DFT results

Q: What does r²SCAN give for Mo4SnPN2 (P-6m2) (on the lattice of Ti4SnPN2)?
A: The nearest-neighbor distance averaged over all atoms is 2.243 Å and the ⟨d_NN⟩ (Mo site, 3-fold coordination) is 2.115 Å.

Q: What does HSE06+D3 give for monoclinic TiPt₂SSe₅ (Cm) (in the HfPt₂SSe₅ lattice)?
A: The nearest-neighbor distance averaged over all atoms is 2.464 Å and the ⟨d_NN⟩ (Ti site, 6-fold coordination) is 2.529 Å.

Task: estimate the r²SCAN+D3(BJ) result for Sr3Bi2Se4Te2 (R-3m) (on the lattice of Sr3Bi2S4Te2).
Answer: nearest-neighbor distance averaged over all atoms 3.026 Å and ⟨d_NN⟩ (Se site, 6-fold coordination) 3.049 Å

Task: estimate the HSE result for orthorhombic BaMgF₄ (barium magnesium tetrafluoride) (Cmcm) (+3% uniaxial deformation along [010], cell otherwise fixed).
Answer: nearest-neighbor distance averaged over all atoms 2.090 Å, shortest Ba–X distance (X in the first shell) 2.617 Å and longest Ba bond length in the first coordination shell 3.030 Å

Q: What does r²SCAN give for BaHgAsF (P4/nmm) (on the lattice of BaCdAsF)?
A: The nearest-neighbor distance averaged over all atoms is 2.740 Å and the ⟨d_NN⟩ (Hg site, 8-fold coordination) is 2.972 Å.

Task: estimate the GGA-PBEsol result for orthorhombic MgCdZn₂O₄ (Cmmm) (+2.25% shear deformation between [010] and [001]).
Answer: nearest-neighbor distance averaged over all atoms 2.125 Å, shortest Mg–X distance (X in the first shell) 2.092 Å and longest Mg bond length in the first coordination shell 2.093 Å

Task: estimate the r²SCAN result for InGa5AsSb5 (P3m1) (+2.4% uniaxial strain along [0001], other dimensions held).
Answer: nearest-neighbor distance averaged over all atoms 2.640 Å, shortest Sb–X distance (X in the first shell) 2.669 Å and longest Sb bond length in the first coordination shell 2.887 Å

Q: What does r²SCAN give for a (311)-oriented surface of L12 VRh₃ (film 5.7 angstroms in thickness)?
A: The nearest-neighbor distance averaged over all atoms is 2.436 Å, the slab thickness d between the centres of the outermost atoms is 4.488 Å and the shortest interatomic distance d_min is 2.332 Å.

Q: What does r²SCAN give for a (11-20)-oriented surface of rhombohedral Rh₄Co (R-3m) (film 6.6 angstroms in thickness)?
A: The nearest-neighbor distance averaged over all atoms is 2.520 Å, the slab thickness d between the centres of the outermost atoms is 5.153 Å and the shortest interatomic distance d_min is 2.353 Å.

Task: estimate the r²SCAN result for a (100)-oriented surface of tetragonal TaNb₆ (I4/mmm) (film 4.9 angstroms in thickness).
Answer: nearest-neighbor distance averaged over all atoms 2.736 Å, slab thickness d between the centres of the outermost atoms 2.878 Å and shortest interatomic distance d_min 2.734 Å

Q: What does r²SCAN give for tetragonal ordered Mg₀.₄Cd₀.₆Se (I-4m2) (+1% biaxial strain in (001), no Poisson relaxation)?
A: The nearest-neighbor distance averaged over all atoms is 2.626 Å, the shortest Cd–X distance (X in the first shell) is 2.668 Å and the longest Cd bond length in the first coordination shell is 2.672 Å.

Task: estimate the r²SCAN result for the (0001) surface of Pt2Cu (R-3m) (13.2 Å film).
Answer: nearest-neighbor distance averaged over all atoms 2.625 Å, slab thickness d between the centres of the outermost atoms 10.91 Å and shortest interatomic distance d_min 2.617 Å